Crystal; Space group; System; Theory; Remark; Result
intermetallic YHfAg4; P4/mmm, no. 123; -; r2SCAN; -; "Drude plasma frequency 3.35 eV; rms band velocity at the Fermi level 5.40 ×10⁵ m/s; product of resistivity and mean free path 25.6 ×10⁻¹⁶ Ω m²; lowest Drude plasma frequency 2.07 eV; maximum plasma energy ħω_p 3.84 eV; resistivity scaling figure of merit ρλ for the best axis 19.4 ×10⁻¹⁶ Ω m²"
CuIn0.875Al0.125Se2; I-42d, no. 122; random-alloy phase; HSE06; -; "calculated electronic band gap Eg with SOC included 0.87 eV; calculated Eg bowing factor 0.30 eV"
N-niobium(V) oxide; C2/m, no. 12; O vacancy, 4i, frac. coords. 0.3 0 0.78, growth conditions minimizing the defect's E_form; r2SCAN with HSE06 band edges; "further charges may be stable; By its imaginary polar vibration the perfect crystal would distort at 0 K, and these numbers are for the undistorted form"; "formation energy in the +2 charge state with the Fermi level at the valence band maximum -3.39 eV; formation energy in the +1 charge state with the Fermi level at the valence band maximum -1.10 eV"
gallium tantalate; Pna21, no. 33; -; r2SCAN; -; "electron DOS effective mass 4.2 mₑ; effective conduction band density of states (300 K) 2.2e+20 per cm³; energy distance from the lowest conduction band to the next 0.00 eV; effective mass (holes) 4.9 mₑ; mdh* 8.0 mₑ; effective density of states at the valence band edge at room temperature 5.7e+20 per cm³"
CsAgPaTe3 (cesium silver protactinium telluride); P21/m, no. 11; -; r2SCAN+rVV10; -; conduction-band effective mass along b 12 mₑ
Hf5NbRu4; P4/mmm; -; r2SCAN; -; "Vzz(Nb) 4.41 ×10²¹ V/m²; electric field gradient asymmetry η at the niobium nucleus 0.00; size of the Nb NMR quadrupolar coupling CQ 34.1 MHz; maximum niobium nuclear quadrupole resonance (NQR) frequency 5.69 MHz"
strontium azide; Fddd, no. 70; -; DD-RSH-CAM with spin-orbit coupling; -; calculated band-gap energy 6.87 eV
Y2CuGe4O12; P-1, no. 2; -; r2SCAN+U; -; mean atomic volume 13.2 Å3/atom
triclinic CaGe2O5(010) surface; -; O termination above CaGeO, from the bulk band edges; r2SCAN; -; surface electron affinity χ 3.50 eV
Sr3RhTiO7 (strontium rhodium titanium oxide); I4mm, no. 107; -; r2SCAN; -; "saturation magnetisation μ_0M_s 0.082 T; spin polarization ratio at the Fermi level -91 %"
intermetallic ScNb2Os4Al; P4/mmm, no. 123; -; r2SCAN; -; mean formation energy of a set of vacancies 2.68 eV
TlCu2GaS4 (thallium copper gallium sulfide); I-42m, no. 121; -; r2SCAN; -; mean atomic volume 20.4 Å3/atom
RbTlCu2Se2 (rubidium thallium copper selenide); Cmcm, no. 63; -; r2SCAN+rVV10; -; mean atomic volume 27.0 Å3/atom
Cu2Sb3 (copper antimonide); R-3c, no. 167; (11-20) facet, 14.0 Å thick film; HISS; doubtful: it includes the strain energy of another functional's geometry; γ_surf 0.36 J/m²
Gd3SiI3; I4132, no. 214; -; r2SCAN+rVV10; -; "saturation magnetisation μ_0M_s 0.011 T; spin polarization ratio at the Fermi level 17 %"
InTeSe; P21/c, no. 14; -; HSE06, with r2SCAN's spin-orbit correction; -; calculated cell absorber Eg 1.33 eV
NaCaSbO4; Pbcn; -; r2SCAN; -; "STH binding energy 1.25 eV; self-trapped hole level depth 2.93 eV"
Sr2ScSbO6; P21/c, no. 14; Li at the Sr position; r2SCAN with HSE06 band edges; -; "trap level Et − Ev (0/-) 0.91 eV; trap depth Ec − Et (0/-) 4.80 eV"
intermetallic RuNi2Ga; P4/mmm, no. 123; fixed FeNi2Ga cell; LDA; -; "electronic density of states near the Fermi level (within about 0.2 eV) 1.232 states/eV per atom; Fermi velocity averaged over the Fermi surface 2.696 10⁵ m/s"
Sr2DyMoO6 (strontium dysprosium molybdenum oxide); P21/c, no. 14; -; r2SCAN+rVV10; "4f moments left out; the magnetic order is undecided"; net spin moment 0.10 μ_B/atom
CaYAuTe3 (calcium yttrium gold telluride); Cmcm, no. 63; -; r2SCAN+rVV10 shifted to the HSE06 gap; -; "index of refraction along a at a wavelength of 589 nm 3.44; RI at 589 nm (along b) 3.76; refractive index along the c axis at 589 nm 3.72"
intermetallic LaPdAl2; Cmcm, no. 63; -; r2SCAN; -; "lanthanum 5d density of states at the Fermi energy per eV per lanthanum atom 1.17; lanthanum 4f density of states at the Fermi energy per eV per lanthanum atom 0.079; palladium 4d density of states at the Fermi energy per eV per palladium atom 0.22; aluminum 3p density of states at the Fermi energy per eV per aluminum atom 0.67"
intermetallic CoZn2Ga; Pmmn, no. 59; -; r2SCAN; -; crystallographic density Dx 8.42 g/cc
Sr2LaSbO6; P21/c; (10-1) surface, ending in O over O and O, from the bulk band edges; r2SCAN; -; surface electron affinity χ 1.14 eV